DFT results

* a-Si0.55B0.36Zr0.09O1.82: r2SCAN+rVV10 (remark: a learned potential made the glass) average Born effective charge of B 2.25 e, average Born effective charge of O -1.65 e, average Born effective charge of Si 3.30 e, average Born effective charge of Zr 4.25 e